Task: estimate the PBE result for In2AlAs2Sb (space group Imm2).
Answer: unit cell volume (Z = 2) 353.7 Å³